DFT results

Task: estimate the r2SCAN meta-GGA result for Li2RhAs (space group F-43m).
Answer: total magnetic moment per formula unit 0.00 Bohr magnetons

Task: estimate the r²SCAN+rVV10 result for Cs2Na2H3F (space group P4/nmm).
Answer: total magnetic moment per formula unit 0.00 Bohr magnetons

Q: What does r2SCAN meta-GGA give for Sr6InGa2 (space group Immm)?
A: The total magnetic moment per formula unit is 0.34 Bohr magnetons.

Q: What does r2SCAN meta-GGA give for Ti2VC2 (space group C2/m)?
A: The total magnetic moment per formula unit is 0.00 Bohr magnetons.

Q: What does HSE06 hybrid DFT give for Na2SeO4 (space group Fddd)?
A: The total magnetic moment per formula unit is 0.00 Bohr magnetons.

Task: estimate the r²SCAN+U result for TiNbO4 (space group Cm).
Answer: total magnetic moment per formula unit 0.00 Bohr magnetons

Q: What does r2SCAN meta-GGA give for MoAlSi (space group P4/nmm)?
A: The total magnetic moment per formula unit is 0.5 Bohr magnetons.

Task: estimate the DFT-LDA result for ReRhPt (space group Pnma).
Answer: total magnetic moment per formula unit 0.00 Bohr magnetons

Task: estimate the PBEsol+SOC result for SrFe2O6 (space group P-31m) (remark: not the ground state).
Answer: total magnetic moment per formula unit 6.00 Bohr magnetons

Q: What does r2SCAN meta-GGA give for HfVB4 (space group P6/mmm)?
A: The total magnetic moment per formula unit is 0.00 Bohr magnetons.

Q: What does PBE+U give for AgFeSiO4 (space group Pnma)?
A: The total magnetic moment per formula unit is 0.00 Bohr magnetons.

Task: estimate the DFT (PBEsol) result for Rb4AgPbBi2 (space group Pma2).
Answer: total magnetic moment per formula unit 0.00 Bohr magnetons

Task: estimate the rMS-RPBEl result for MnPtNi2 (space group P4/mmm).
Answer: total magnetic moment per formula unit 5.25 Bohr magnetons

Q: What does DFT-LDA give for Ru7Co3 (space group P-6m2) (remark: doubtful; another spin order may be lower)?
A: The total magnetic moment per formula unit is 2.64 Bohr magnetons.

Task: estimate the r²SCANh result for In3Ga27Rh2O48 (space group P1).
Answer: total magnetic moment per formula unit 0.00 Bohr magnetons

Q: What does r2SCAN meta-GGA give for La2C3 (space group I-43d)?
A: The total magnetic moment per formula unit is 0.00 Bohr magnetons.